Simulation summary

As measured, VScO4 (zircon, I41/amd) has a linear thermal expansion coefficient of 3.9 10⁻⁶/K (along a, 293 to 1473 K, high-temperature XRD). Within r2SCAN, scheelite-type VScO4 in I4_1/a, #88 is found to have a lowest zone-center optical phonon frequency (negative if imaginary) of 180.0 1/cm, a mean linear thermal expansivity at 300 K of 6.618 ×10⁻⁶ K⁻¹, a thermodynamic Grüneisen parameter γth at 300 K of 1.192, a heat capacity Cp at 300 K of 109.50 J/(mol K) and an entropy S at T = 298.15 K of 99.12 J/(mol K).
Within PET-OMAD-S (machine-learned potential), TiSi2C3 in P3m1, #156 is found to have a lowest zone-center optical phonon frequency (negative if imaginary) of 124.5 1/cm, a mean linear thermal expansivity at 300 K of 2.379 ×10⁻⁶ K⁻¹, a linear thermal expansivity normal to the c-axis at 300 K of 3.324 ×10⁻⁶ K⁻¹, a linear thermal expansion coefficient parallel to the c axis at 300 K of 0.489 ×10⁻⁶ K⁻¹, a thermodynamic Grüneisen parameter γth at 300 K of 0.590 and a heat capacity Cp at 300 K of 92.88 J/(mol K).